DFT results

r2SCAN+U predicts that Rb2Li2PuO4 [C2/m] has a mean Bader basin volume (Rb) of 23.8 Å³, a mean Bader basin volume (Li) of 2.9 Å³, a mean Bader basin volume (Pu) of 16.3 Å³ and a mean Bader basin volume (O) of 16.7 Å³.